Computed values

Ca3Pd2 (R-3) was studied in r²SCAN, where its root-mean-square displacement of Ca along one axis at 298 K equals 0.116 Å and its root-mean-square displacement of Pd along one axis at 298 K equals 0.125 Å.